We ran r²SCAN+rVV10 on Cl3 Na1 Tl1 (No. 146) and found that its theoretical least direct gap with spin-orbit coupling is 2.22 eV. When Bi2 Ga1 O6 Sc1 (No. 14) is calculated with r2SCAN, the theoretical least direct gap with spin-orbit coupling is 2.82 eV. When Ba6AuAs2P (P21/c) is calculated with r²SCAN+rVV10, the theoretical least direct gap with spin-orbit coupling is 0.18 eV. We ran r²SCAN+rVV10 on Rb1 S1 Se2 Si1 Tl1 (No. 12) and found that its theoretical least direct gap with spin-orbit coupling is 2.52 eV. When Ag1 Br4 Hg1 Li1 (No. 74) is calculated with r²SCAN+rVV10, the theoretical least direct gap with spin-orbit coupling is 1.09 eV. When Bi2 K2 Na1 Sc1 (No. 72) is calculated with r²SCAN+rVV10, the theoretical least direct gap with spin-orbit coupling is 1.02 eV. We ran r²SCAN+rVV10 on Br1 Cl3 Tl4 (No. 47) and found that its theoretical least direct gap with spin-orbit coupling is 1.66 eV. When Bi1 Cs3 O3 (No. 198) is calculated with r²SCAN+rVV10, the theoretical least direct gap with spin-orbit coupling is 3.50 eV. We ran r2SCAN on strontium tellurate (No. 13) and found that its theoretical least direct gap with spin-orbit coupling is 2.63 eV. When As1 S6 Sb3 (No. 36) is calculated with r²SCAN+rVV10, the theoretical least direct gap with spin-orbit coupling is 1.63 eV. We ran r²SCAN+rVV10 on Cs3Pb2I5Br2 (I4/mmm) and found that its theoretical least direct gap with spin-orbit coupling is 1.09 eV. When Rb3PaS8 (I-42m) is calculated with r²SCAN+rVV10, the theoretical least direct gap with spin-orbit coupling is 1.61 eV.